DFT results

green phase BaLu2CuO5 by r2SCAN+U => energy above hull 0.0 meV/atom, density 8.86 g/cm³
FeSeS (P213, No. 198) by DFT (r2SCAN) => energy above hull 52 meV/atom, cohesive energy 3.75 eV/atom, density 6.35 g/cm³
CsPdHCl6 (P-1, No. 2) by r2SCAN+rVV10 => energy above hull 45 meV/atom, cohesive energy 2.74 eV/atom, density 3.39 g/cm³
CaHBr2 (C2/m, No. 12) by r2SCAN+rVV10 => energy above hull 18 meV/atom, cohesive energy 3.59 eV/atom, density 3.15 g/cm³
YScSe3 (R3, No. 146) by r2SCAN+rVV10 => energy above hull 38 meV/atom, cohesive energy 5.38 eV/atom, density 4.63 g/cm³
CdZnSe2 (P3m1) by r2SCAN+rVV10 => energy above hull 29 meV/atom, cohesive energy 2.85 eV/atom, density 5.50 g/cm³
AlCr3O6 (P-3m1) by r2SCAN+U => energy above hull 80 meV/atom, density 4.49 g/cm³
C17H12N2O (P-1, No. 2) by r2SCAN+rVV10 => energy above hull 273 meV/atom, cohesive energy 5.32 eV/atom, density 1.38 g/cm³
H2S·2HF (P1) by r2SCAN+rVV10 => energy above hull 31 meV/atom, cohesive energy 3.03 eV/atom, density 1.39 g/cm³
NaLi2NpCl6 (R3) by DFT (r2SCAN) => energy above hull 44 meV/atom, cohesive energy 3.84 eV/atom, density 3.39 g/cm³, formation energy with spin-orbit coupling -2.182 eV/atom
PbHgS2 (R-3m, No. 166) by r2SCAN+rVV10 => energy above hull 135 meV/atom, cohesive energy 2.82 eV/atom, density 6.12 g/cm³, formation energy with spin-orbit coupling -0.265 eV/atom
beta-Na2S2 (P63/mmc, No. 194) by DFT (r2SCAN) => energy above hull 0.0 meV/atom, cohesive energy 3.02 eV/atom, density 2.08 g/cm³ [expt.: density 2.05 g/cm³ (β, Li2O2 type)]
BaSnOTe (Pnma, No. 62) by r2SCAN+rVV10 => energy above hull 44 meV/atom, cohesive energy 4.53 eV/atom, density 5.96 g/cm³, formation energy with spin-orbit coupling -1.767 eV/atom
NaPa(AsO4)2 (I-4m2) by DFT (r2SCAN) => energy above hull 0.0 meV/atom, cohesive energy 5.20 eV/atom, density 5.65 g/cm³, formation energy with spin-orbit coupling -2.211 eV/atom
C7H5N5O3 (Pnma, No. 62) by r2SCAN+rVV10 => energy above hull 504 meV/atom, cohesive energy 4.90 eV/atom, density 1.69 g/cm³
RbNbWO6 (Imma, No. 74) by DFT (r2SCAN) => energy above hull 13 meV/atom, cohesive energy 6.18 eV/atom, density 5.46 g/cm³, formation energy with spin-orbit coupling -2.598 eV/atom
Pt2ZrO6 (P-31m) by DFT (r2SCAN) => energy above hull 68 meV/atom, cohesive energy 5.38 eV/atom, density 9.26 g/cm³, formation energy with spin-orbit coupling -1.618 eV/atom
C12H16Fe2N4O2S2 (Cc) by r2SCAN+rVV10 => energy above hull 294 meV/atom, cohesive energy 4.59 eV/atom, density 1.71 g/cm³
La2O2Se (P63/mmc) by DFT (r2SCAN) => energy above hull 18 meV/atom, cohesive energy 6.59 eV/atom, density 6.17 g/cm³
RbMgNiCl6 (C2) by r2SCAN+U+rVV10 => energy above hull 111 meV/atom, density 2.60 g/cm³
Tl2BaThI8 (P2/m, No. 10) by r2SCAN+rVV10 => energy above hull 94 meV/atom, cohesive energy 3.35 eV/atom, density 5.06 g/cm³, formation energy with spin-orbit coupling -1.234 eV/atom
C16H11BrO (Pc, No. 7) by r2SCAN+rVV10 => energy above hull 199 meV/atom, cohesive energy 5.32 eV/atom, density 1.68 g/cm³
SnGeMoO6 (P42nm, No. 102) by DFT (r2SCAN) => energy above hull 84 meV/atom, cohesive energy 5.16 eV/atom, density 6.46 g/cm³, formation energy with spin-orbit coupling -1.845 eV/atom
ZnMoO4 (C2/c, No. 15) by r2SCAN+rVV10 => energy above hull 49 meV/atom, cohesive energy 5.16 eV/atom, density 5.34 g/cm³ [expt.: ZnMoO4 (P-1): density 4.34 g/cm³]